Calculated properties

[r²SCAN+rVV10] (N4H4)(Cl2)2 [P-1]: magnetic moment = 0.00 μB per formula unit
[r²SCAN] Chevrel-phase Mo6MnSe8: magnetic moment = 0.00 μB per formula unit